r2SCAN+rVV10 predicts that Ba3Zn2Bi4 (C2/m) has a partial DOS of Ba 5d states at EF per eV and Ba atom of 0.30, a partial DOS of Zn 3d states at EF per eV and Zn atom of 0.008, a partial DOS of Bi 6s states at EF per eV and Bi atom of 0.034 and a partial DOS of Bi 6p states at EF per eV and Bi atom of 0.60.